First-principles data

formula  functional  remark  total thermal conductivity κ_tot at 100 K [W m⁻¹ K⁻¹]  total thermal conductivity κ_tot at 150 K [W m⁻¹ K⁻¹]  total thermal conductivity κ_tot at 200 K [W m⁻¹ K⁻¹]  total thermal conductivity κ_tot at 250 K [W m⁻¹ K⁻¹]  total thermal conductivity κ_tot at 400 K [W m⁻¹ K⁻¹]  total thermal conductivity κ_tot at 500 K [W m⁻¹ K⁻¹]
amorphous Zr51Y49  DFT-r2SCAN  a learned potential made the glass; some cells are partly ordered; this method failed its lab check  1.60  2.23  2.84  3.45  5.31  6.59
glassy W–Mo–N (55 at.% W, 40 at.% Mo and 5 at.% N)  DFT-r2SCAN  a learned potential made the glass; some cells are partly ordered; this method failed its lab check  2.34  3.34  4.31  5.26  8.11  10.0
melt-quenched amorphous magnesium-gallium-zinc (70 at.% Mg, 20 at.% Ga and 10 at.% Zn)  DFT-r2SCAN  a learned potential made the glass; this method failed its lab check  3.95  5.79  7.57  9.32  14.5  18.1